DFT results

Rb₃As (P6₃/mmc) by r2SCAN+SOC (remark: The undoped crystal's own electrons and holes change the coefficient by 10 μV/K or more up to 10¹⁹ per cm³ at 300 K, up to 10²⁰ at 600 K and up to 10²¹ at 900 K, and the second set's often at heavier doping and lower temperature too. Those values, of which some even have their sign reversed, hang on the gap, and on giving electrons and holes the same relaxation time. r2SCAN usually makes a gap too narrow. HSE06 gives these bands a gap of 0.39 eV) => Seebeck coefficient S of the undoped material at 300 K -253 uV/K, Seebeck coefficient S of the undoped material at 600 K -146 uV/K, Seebeck coefficient S of the undoped material at 900 K -127 uV/K